formula & symmetry & case & functional & result & measured \\
\hline
wurtzite aluminum nitride & P6$_3$mc & -1.5% biaxial strain in the (0001) plane & HSE06@PBE & calculated lowest direct band-gap energy E$_{dir}$ 5.871 eV & unstrained AlN (adamantine, P63mc): band gap = 6.2 eV (300 K) \\
ν-dysprosium borate & - & - & r2SCAN & E$_{form}$ -3.4 eV atom⁻¹ & - \\
Sc3Mg5 & Im-3m & - & r2SCAN & ρ$_{calc}$ 2.30 g/cm³; ΔE vs. competing phases 1 meV atom⁻¹; atomization energy per atom 2.61 eV atom⁻¹; total density of states (TDOS) at E$_F$ 0.66 per eV per atom & - \\
rubidium tetrachlorochromate(II) & I4/mmm & - & r2SCAN+rVV10 & ρ$_{calc}$ 2.71 g/cm³; ΔE vs. competing phases 50 meV atom⁻¹; atomization energy per atom 3.46 eV atom⁻¹ & Rb2CrCl4 (phase not stated): density = 2.91 g/cm³ \\
rock-salt lead sulfide & - & - & PBEsol & compression modulus 60 GPa & bulk modulus = 62 GPa (298 K, adiabatic) \\
Tl2Sb2TeSe3 & R3m & - & r2SCAN & net magnetization 0.0 μB per atom & - \\
ordered GaTe$_{0.5}$Se$_{0.5}$ & R3m & 2D form, 4 layers & PET-MAD-S 1.6+D3(BJ) (machine-learned potential) & energy of cleavage 0.3 J m-2 & - \\
ordered Hf$_{0.5}$Zr$_{0.5}$N & P4/mmm & - & PBE & lowest zone-center optical phonon frequency (negative if imaginary) 171.9 cm^-1 & - \\